Compound & Symmetry & Functional & Result \\
\hline
Cu4WO4 & I4/mmm & DFT (LDA) & unit cell volume 185.3 Å³; number of atoms in the cell 18 \\
LiCaInF6 & P-31c & DFT-PBE & unit cell volume (Z = 2) 249.2 Å³ \\
Ca1 Cd1 Cl1 F3 & P4/nmm, No. 129 & r2SCAN+rVV10 & unit cell volume 174.4 Å³; number of formula units Z 2 \\
Y3C6Te4 & P-3m1 & rev-vdW-DF2 & unit cell volume (Z = 1) 285.9 Å³; volume per atom 21.99 Å³ \\